Calculated properties

When Au₃Ge (Pmmn, orthorhombic) is calculated with DFT-PBEsol, the unit cell volume is 137.8 Å³ and the number of formula units Z is 2.
When RbK₂LuBr₆ (R3, rhombohedral) is calculated with vdW-DF2, the unit-cell volume (hexagonal axes, 30 atoms) is 1216 Å³.
When AgCdZnAlS₄ (I4̄, tetragonal) is calculated with r²SCAN+rVV10, the unit cell volume (16 atoms) is 343.2 Å³ and the volume per atom is 21.45 Å³.
We ran r²SCAN+D3(BJ) on CdHg2ZnTeS3 (Amm2) and found that its cell volume (16 atoms) is 414.9 Å³ and its volume per atom is 25.93 Å³.